Calculated properties

Within r2SCAN meta-GGA, shandite-type Pd3Pb2Se2 is found to have a magnetic moment of 0.00 μB per formula unit.

Within r²SCAN+rVV10, monoclinic SrY2F8 (strontium yttrium fluoride) in C2/m, #12 is found to have a magnetic moment of 0.00 μB per formula unit.